Simulation summary

formula	space group	system	theory	result	expt.
Y<sub>2</sub>MgFe<sub>2</sub>	Cmmm	-	r2SCAN	energy above hull 108 meV/atom; cohesive energy 3.80 eV/atom; states at Fermi level 0.78 per eV per atom; unenhanced Sommerfeld coefficient 9.25 mJ/(mol K²); density 4.68 g/cm³	-
PtAl8	I4/mmm	-	r2SCAN	energy above hull 94 meV/atom; cohesive energy 4.06 eV/atom; states at Fermi level 0.40 per eV per atom; unenhanced Sommerfeld coefficient 8.46 mJ/(mol K²); density 4.89 g/cm³; formation energy with spin-orbit coupling -0.229 eV/atom	-
alpha-quartz SiO<sub>2</sub>	P3<sub>2</sub>21	under 3 GPa	r2SCAN	entropy at 298.15 K 39.93 J/(mol K)	SiO2 (α-quartz, P3121) at ambient pressure: standard entropy = 41.5 J/(mol K) (298.15 K)
LiCN	Pnma	-	r2SCAN, harmonic	ratio of the lowest phonon gap's upper edge to its lower (1 if there is no gap) by r2SCAN 1.08; zero-point energy by r2SCAN 88.2 meV per atom; vibrational entropy at 298 K by r2SCAN 66.9 J/(mol K)	-
AuBi<sub>2</sub>As	R-3m	-	r2SCAN+rVV10	energy above hull 53 meV/atom; cohesive energy 2.96 eV/atom; states at Fermi level 0.43 per eV per atom; unenhanced Sommerfeld coefficient 4.08 mJ/(mol K²); density 11.18 g/cm³; formation energy with spin-orbit coupling 0.079 eV/atom	-
FeAl<sub>2</sub>TeO<sub>8</sub>	Cmmm	-	r2SCAN+U	vibrational entropy (50 K) 2 J/(mol K); vibrational entropy (100 K) 19 J/(mol K); vibrational entropy (200 K) 80 J/(mol K); vibrational entropy (298 K) 149 J/(mol K); vibrational entropy (600 K) 314 J/(mol K); vibrational entropy (1000 K) 456 J/(mol K)	-
MgCd2ZnTe4	I-4	-	r2SCAN+rVV10, quasi-harmonic to first order, at constant pressure, with the electrons' part, if any	heat capacity at constant pressure at 300 K by r2SCAN 192.8 J/(mol K)	-
Pt3Cu8	C2/m	-	r2SCAN	energy above hull 16 meV/atom; cohesive energy 4.53 eV/atom; states at Fermi level 0.30 per eV per atom; unenhanced Sommerfeld coefficient 7.7 mJ/(mol K²); density 13.08 g/cm³; formation energy with spin-orbit coupling -0.134 eV/atom	-
BeCdSn2As4	I-42m	-	r2SCAN+rVV10	isochoric heat capacity (50 K) 63.2 J/(mol K); isochoric heat capacity (100 K) 120.0 J/(mol K); isochoric heat capacity (200 K) 166.4 J/(mol K); isochoric heat capacity (298 K) 182.4 J/(mol K); isochoric heat capacity (600 K) 194.4 J/(mol K); isochoric heat capacity (1000 K) 197.6 J/(mol K)	-
Mg<sub>5</sub>In<sub>3</sub>	Cmmm	-	r2SCAN	energy above hull 5 meV/atom; cohesive energy 2.09 eV/atom; states at Fermi level 0.37 per eV per atom; unenhanced Sommerfeld coefficient 7.04 mJ/(mol K²); density 4.30 g/cm³	-
Ca3Ga2Si2	C2/m	-	r2SCAN	energy above hull 60 meV/atom; cohesive energy 3.59 eV/atom; states at Fermi level 0.34 per eV per atom; unenhanced Sommerfeld coefficient 5.67 mJ/(mol K²); density 3.17 g/cm³	-
SrCaZn<sub>2</sub>F<sub>8</sub>	I-4	-	r2SCAN	isochoric heat capacity (50 K) 61 J/(mol K); isochoric heat capacity (100 K) 140 J/(mol K); isochoric heat capacity (200 K) 228 J/(mol K); isochoric heat capacity (298 K) 262 J/(mol K); isochoric heat capacity (600 K) 289 J/(mol K); isochoric heat capacity (1000 K) 295 J/(mol K)	-
Ba<sub>3</sub>Y<sub>2</sub>O<sub>6</sub>	R-3c	-	r2SCAN, quasi-harmonic to first order, at constant pressure, with the electrons' part, if any	heat capacity at constant pressure at 300 K by r2SCAN 245 J/(mol K)	-
Rb4NaCe3Te8	R-3m	-	r2SCAN+rVV10	energy above hull 54 meV/atom; cohesive energy 3.78 eV/atom; states at Fermi level 0.70 per eV per atom; unenhanced Sommerfeld coefficient 26.4 mJ/(mol K²); density 4.86 g/cm³; formation energy with spin-orbit coupling -1.436 eV/atom	-
MgRuBi	I4/mmm	-	r2SCAN	energy above hull 41 meV/atom; cohesive energy 3.57 eV/atom; states at Fermi level 0.45 per eV per atom; unenhanced Sommerfeld coefficient 3.21 mJ/(mol K²); density 8.95 g/cm³; formation energy with spin-orbit coupling -0.098 eV/atom	-
Co<sub>2</sub>NiAl	Fm-3m	-1.6% [111] uniaxial strain	PBEsol+DMFT	electronic heat capacity coefficient γ 49.88 mJ/(mol K²)	-